Ir₂CuAl₄ (#166) by r2SCAN → volume of the unit cell (hexagonal axes, Z = 3) 306.8 Å³
HgZn3Te4 (Pmm2) by PBEsol → volume of the unit cell 234.5 Å³, number of atoms in the cell 8
ε-NbN (P63/mmc) by r2SCAN → volume of the unit cell 86.56 Å³, number of atoms in the cell 8, volume per atom 10.82 Å³
Sc₄TaRu₅ (#123) by r2SCAN → volume of the unit cell 161.7 Å³, number of atoms in the cell 10, volume per atom 16.17 Å³
CSi₃O₈ (#65) by PBEsol → volume of the unit cell (24 atoms) 180.4 Å³
Y₂Rh₆Al₃B (#187) by MACE-MPA-0 (machine-learned potential) → volume of the unit cell 196.0 Å³, number of formula units Z 1, volume per atom 16.33 Å³
ZnBeTe₂ (#122) by r²SCAN+rVV10 → volume of the unit cell (Z = 4) 403.0 Å³
Sr2AgSn3 (Cm) by BEEF-vdW → volume of the unit cell (12 atoms) 364.9 Å³
AgNbO₃ (#46) by r2SCAN → volume of the unit cell 245.2 Å³, number of atoms in the cell 20, volume per atom 12.26 Å³
PdAl₂ (#225) by LDA → volume of the unit cell 199.1 Å³, number of formula units Z 4
RuNi₂Cu₂Al₅ (#99) by r2SCAN → volume of the unit cell (10 atoms) 125.5 Å³
Ga₂Al₁₀AsP₇Sb₄ (#8) by SevenNet-0 (machine-learned potential) → volume of the unit cell (Z = 2) 1140 Å³, volume per atom 23.76 Å³
Fe₅Ge (#65) by PET-OMat-S (machine-learned potential) → volume of the unit cell (12 atoms) 141.5 Å³
MgAlGaO₄ (#74) by HSE06 → volume of the unit cell (Z = 4) 277.2 Å³, volume per atom 9.902 Å³
Mn₃Ge (#221) by PET-OMat-S (machine-learned potential) → volume of the unit cell 48.88 Å³, number of formula units Z 1
Sr₂Ni₂SnSi₃ (#8) by PBEsol → volume of the unit cell 615.0 Å³, number of formula units Z 4
Ba₂(O₂)F₂ (#12) by r²SCAN+rVV10 → volume of the unit cell (Z = 2) 213.2 Å³
TiFe₄Pd (#216) by r2SCAN (remark: doubtful) → volume of the unit cell (Z = 4) 315.9 Å³
Zr2Cu3 (P4/nmm) by MACE-MPA-0 (machine-learned potential) → volume of the unit cell (Z = 2) 164.0 Å³, volume per atom 16.40 Å³
Co5PtCu (I4mm) by EAM (force field) → volume of the unit cell (14 atoms) 164.2 Å³
TiGe (#194) by MACE-MPA-0 (machine-learned potential) → volume of the unit cell 86.71 Å³, number of atoms in the cell 4, volume per atom 21.68 Å³
NbTa2W3 (Amm2) by PET-MAD-S 1.6 (machine-learned potential) → volume of the unit cell 203.1 Å³, number of formula units Z 2, volume per atom 16.93 Å³
L21 Pd₂TiIn by revPBE → volume of the unit cell (Z = 4) 274.2 Å³
GdAgO2 (P63/mmc) by PBEsol → volume of the unit cell (Z = 2) 134.7 Å³
BaLaAs (#69) by PET-OMat-S (machine-learned potential) → volume of the unit cell 819.0 Å³, number of atoms in the cell 24
YZrTe₂ (#164) by r²SCAN+rVV10 → volume of the unit cell (4 atoms) 105.4 Å³
Fe₆Rh₂N (#65) by r2SCAN → volume of the unit cell 216.7 Å³, number of atoms in the cell 18
ulexite (NaCaB₅O₆(OH)₆·5H₂O) by r²SCAN+D3 → volume of the unit cell (80 atoms) 657.6 Å³
Ge2GaSbTe5 (R3m) by rev-vdW-DF2 → volume of the unit cell (hexagonal axes) 778.9 Å³, number of formula units Z 3, volume per atom 28.85 Å³
YGeNbO₆ (#149) by r2SCAN → volume of the unit cell 109.4 Å³, number of formula units Z 1
chalcopyrite CuAlTe₂ by PET-MAD-S 1.6 (machine-learned potential) → volume of the unit cell 438.8 Å³, number of formula units Z 4, volume per atom 27.43 Å³
YCuSi (#129) by PBEsol → volume of the unit cell 107.0 Å³, number of formula units Z 2